Simulation summary

r2SCAN meta-GGA run on SrNi₂Ga₉ in P6/mmm, hexagonal finished: intensity reflection coefficient at 450 nm = 68 %, intensity reflection coefficient at 550 nm = 68 %, intensity reflection coefficient at 633 nm = 69 %, intensity reflection coefficient at 650 nm = 70 %
r2SCAN meta-GGA run on Cu₃InS₄ in I4̄2m, tetragonal finished: intensity reflection coefficient at 450 nm = 13 %, intensity reflection coefficient at 550 nm = 7 %, intensity reflection coefficient at 633 nm = 4 %, intensity reflection coefficient at 650 nm = 10 %
r2SCAN meta-GGA run on YZrCu₂ in P4/mmm, tetragonal finished: intensity reflection coefficient at 450 nm = 41 %, intensity reflection coefficient at 550 nm = 46 %, intensity reflection coefficient at 633 nm = 49 %, intensity reflection coefficient at 650 nm = 49 %
r2SCAN+rVV10 run on Y₄SnTeSe₂ in P2/m, monoclinic finished: intensity reflection coefficient at 450 nm = 34 %, intensity reflection coefficient at 550 nm = 33 %, intensity reflection coefficient at 633 nm = 33 %, intensity reflection coefficient at 650 nm = 32 %
r2SCAN meta-GGA run on Ca3Pt2Zn2As4 in P-3m1 finished: intensity reflection coefficient at 450 nm = 34 %, intensity reflection coefficient at 550 nm = 29 %, intensity reflection coefficient at 633 nm = 37 %, intensity reflection coefficient at 650 nm = 40 %
r2SCAN+rVV10 run on AgTeSe2 in Pmn21 finished: intensity reflection coefficient at 450 nm = 29 %, intensity reflection coefficient at 550 nm = 29 %, intensity reflection coefficient at 633 nm = 33 %, intensity reflection coefficient at 650 nm = 34 %
r2SCAN meta-GGA run on Ca₂Pt₄GaSi₃ in P4̄m2, tetragonal finished: intensity reflection coefficient at 450 nm = 50 %, intensity reflection coefficient at 550 nm = 61 %, intensity reflection coefficient at 633 nm = 65 %, intensity reflection coefficient at 650 nm = 66 %
r2SCAN meta-GGA run on La₃Mg₂Pd₃In in Amm2, orthorhombic finished: intensity reflection coefficient at 450 nm = 43 %, intensity reflection coefficient at 550 nm = 54 %, intensity reflection coefficient at 633 nm = 60 %, intensity reflection coefficient at 650 nm = 61 %
r2SCAN meta-GGA run on BaSr2Mg2In2 in R-3m finished: intensity reflection coefficient at 450 nm = 47 %, intensity reflection coefficient at 550 nm = 50 %, intensity reflection coefficient at 633 nm = 53 %, intensity reflection coefficient at 650 nm = 52 %
r2SCAN meta-GGA run on Pd3Bi2 in Ibam finished: intensity reflection coefficient at 450 nm = 58 %, intensity reflection coefficient at 550 nm = 59 %, intensity reflection coefficient at 633 nm = 62 %, intensity reflection coefficient at 650 nm = 63 %
r2SCAN meta-GGA run on Pd₅Cu₂Ag₂ in P1̄, triclinic finished: intensity reflection coefficient at 450 nm = 55 %, intensity reflection coefficient at 550 nm = 60 %, intensity reflection coefficient at 633 nm = 63 %, intensity reflection coefficient at 650 nm = 64 %
r2SCAN meta-GGA run on VWMo in C2/m, monoclinic finished: intensity reflection coefficient at 450 nm = 58 %, intensity reflection coefficient at 550 nm = 57 %, intensity reflection coefficient at 633 nm = 58 %, intensity reflection coefficient at 650 nm = 59 %
r2SCAN meta-GGA run on ZrRh₄Zn₂Ge in P4/mmm, tetragonal finished: intensity reflection coefficient at 450 nm = 54 %, intensity reflection coefficient at 550 nm = 53 %, intensity reflection coefficient at 633 nm = 50 %, intensity reflection coefficient at 650 nm = 49 %
r2SCAN meta-GGA run on PtCuAl₃ in P2₁/m, monoclinic finished: intensity reflection coefficient at 450 nm = 54 %, intensity reflection coefficient at 550 nm = 52 %, intensity reflection coefficient at 633 nm = 56 %, intensity reflection coefficient at 650 nm = 59 %
r2SCAN meta-GGA run on Sm₂NiGa₉Ge₂ in P4/nmm, tetragonal finished: intensity reflection coefficient at 450 nm = 61 %, intensity reflection coefficient at 550 nm = 62 %, intensity reflection coefficient at 633 nm = 64 %, intensity reflection coefficient at 650 nm = 64 %
r2SCAN meta-GGA run on Sr₂Pd₃Zn₅ in Ibam, orthorhombic finished: intensity reflection coefficient at 450 nm = 59 %, intensity reflection coefficient at 550 nm = 72 %, intensity reflection coefficient at 633 nm = 74 %, intensity reflection coefficient at 650 nm = 74 %
r2SCAN meta-GGA run on Cu₃Al₂ in R3̄m, rhombohedral finished: intensity reflection coefficient at 450 nm = 65 %, intensity reflection coefficient at 550 nm = 63 %, intensity reflection coefficient at 633 nm = 62 %, intensity reflection coefficient at 650 nm = 61 %
r2SCAN+rVV10 run on Sr₂LaSe₃ in P3̄m1, trigonal finished: intensity reflection coefficient at 450 nm = 13 %, intensity reflection coefficient at 550 nm = 7 %, intensity reflection coefficient at 633 nm = 16 %, intensity reflection coefficient at 650 nm = 17 %
r2SCAN meta-GGA run on Y2Ir7 in R-3m finished: intensity reflection coefficient at 450 nm = 58 %, intensity reflection coefficient at 550 nm = 65 %, intensity reflection coefficient at 633 nm = 66 %, intensity reflection coefficient at 650 nm = 66 %
r2SCAN meta-GGA run on MgAgZn in Imma, orthorhombic finished: intensity reflection coefficient at 450 nm = 68 %, intensity reflection coefficient at 550 nm = 70 %, intensity reflection coefficient at 633 nm = 76 %, intensity reflection coefficient at 650 nm = 76 %
r2SCAN meta-GGA run on HfNbMo in Amm2 finished: intensity reflection coefficient at 450 nm = 59 %, intensity reflection coefficient at 550 nm = 62 %, intensity reflection coefficient at 633 nm = 64 %, intensity reflection coefficient at 650 nm = 64 %
r2SCAN meta-GGA run on Ba₃Mg₂Ag₇ in R3̄m, rhombohedral finished: intensity reflection coefficient at 450 nm = 66 %, intensity reflection coefficient at 550 nm = 72 %, intensity reflection coefficient at 633 nm = 72 %, intensity reflection coefficient at 650 nm = 72 %
r2SCAN meta-GGA run on Mg₂Pd₃Zn₄ in C2/m, monoclinic finished: intensity reflection coefficient at 450 nm = 55 %, intensity reflection coefficient at 550 nm = 60 %, intensity reflection coefficient at 633 nm = 69 %, intensity reflection coefficient at 650 nm = 70 %
r2SCAN meta-GGA run on La₃Co₂In₃ in C2/m, monoclinic finished: intensity reflection coefficient at 450 nm = 53 %, intensity reflection coefficient at 550 nm = 53 %, intensity reflection coefficient at 633 nm = 53 %, intensity reflection coefficient at 650 nm = 53 %
r2SCAN meta-GGA run on La6Mg5Al in Cmmm finished: intensity reflection coefficient at 450 nm = 58 %, intensity reflection coefficient at 550 nm = 59 %, intensity reflection coefficient at 633 nm = 63 %, intensity reflection coefficient at 650 nm = 63 %
r2SCAN meta-GGA run on MnCo3N in Pm-3m finished: intensity reflection coefficient at 450 nm = 53 %, intensity reflection coefficient at 550 nm = 48 %, intensity reflection coefficient at 633 nm = 46 %, intensity reflection coefficient at 650 nm = 47 %
r2SCAN meta-GGA run on Y₂MgPt₃Si₄ in P4̄m2, tetragonal finished: intensity reflection coefficient at 450 nm = 43 %, intensity reflection coefficient at 550 nm = 42 %, intensity reflection coefficient at 633 nm = 45 %, intensity reflection coefficient at 650 nm = 44 %
r2SCAN meta-GGA run on Ba₂RhPtGa₆ in R3̄m, rhombohedral finished: intensity reflection coefficient at 450 nm = 54 %, intensity reflection coefficient at 550 nm = 58 %, intensity reflection coefficient at 633 nm = 53 %, intensity reflection coefficient at 650 nm = 53 %
r2SCAN meta-GGA run on Zr₃Rh₄Cu in Pmmm, orthorhombic finished: intensity reflection coefficient at 450 nm = 51 %, intensity reflection coefficient at 550 nm = 53 %, intensity reflection coefficient at 633 nm = 51 %, intensity reflection coefficient at 650 nm = 52 %
r2SCAN meta-GGA run on Ca₂Au in C2/m, monoclinic finished: intensity reflection coefficient at 450 nm = 60 %, intensity reflection coefficient at 550 nm = 70 %, intensity reflection coefficient at 633 nm = 73 %, intensity reflection coefficient at 650 nm = 73 %
r2SCAN+U run on Li₄AgCu₃F₁₂ in Im3̄, cubic finished: intensity reflection coefficient at 450 nm = 6 %, intensity reflection coefficient at 550 nm = 8 %, intensity reflection coefficient at 633 nm = 4 %, intensity reflection coefficient at 650 nm = 4 %
r2SCAN meta-GGA run on Y₅Sn₃P in P6₃/mcm, hexagonal finished: intensity reflection coefficient at 450 nm = 45 %, intensity reflection coefficient at 550 nm = 47 %, intensity reflection coefficient at 633 nm = 49 %, intensity reflection coefficient at 650 nm = 48 %